Computed values

LaCu2InSi (space group P4/nmm) was studied in r2SCAN, where its mean atomic volume equals 19.1 Å^3/atom. Within PBEsol, PdNi2AuSn2 (space group Cmmm) is found to have a density of states N(E) averaged over approximately EF ± 0.4 eV of 0.584 states/eV per atom and a max. Γ phonon freq. (computed cell) of 251.1 cm⁻¹. Fe3IrAl4 (space group Pmmm) was studied in r2SCAN, where its saturation magnetisation μ_0M_s equals 0.20 T and its spin polarization at EF equals -18 %. Within r2SCAN with spin–orbit coupling, holes in Na6(SO4)2ClF (space group Fm-3m) (remark: The holes are so heavy that they may hop rather than move in bands, which the calculation assumes) is found to have a maximum power factor per unit relaxation time (PF/τ) at room temperature of 4.9 ×10¹⁰ W/(m K² s), a maximum power factor per unit relaxation time (PF/τ) at 600 K of 7.2 ×10¹⁰ W/(m K² s) and a maximum power factor per unit relaxation time (PF/τ) at 900 K of 7.3 ×10¹⁰ W/(m K² s).